DFT results

We ran r2SCAN+rVV10 on Hf2 Li1 S4 (Fd-3m, No. 227) and found that its ω<sub>p</sub>,a is 2.89 eV, its unscreened plasma frequency along b is 2.89 eV, its ħω_p,c is 2.89 eV and its highest Drude plasma frequency along any direction is 2.89 eV.